Simulation summary

r²SCAN gives V4Y3SrO16 (P-4m2, No. 115) a B0 of 121 GPa.
r2SCAN+SOC gives n-type conduction in Y2Ba3O6 (I4/mmm, No. 139) a peak relaxation-time-normalized power factor at 300 K of 5.6 ×10¹⁰ W/(m K² s), a peak relaxation-time-normalized power factor at 600 K of 11 ×10¹⁰ W/(m K² s) and a peak relaxation-time-normalized power factor at 900 K of 17 ×10¹⁰ W/(m K² s).
r²SCAN predicts that ZnPd6Sc5 (Immm, No. 71) has a calculated energy gap of 0.00 eV.
r²SCAN predicts that Pd9NiMn2 (P4/mmm, No. 123) has an abs(CQ) for Ni of 16.2 MHz and a maximum nickel nuclear quadrupole resonance (NQR) frequency of 8.10 MHz.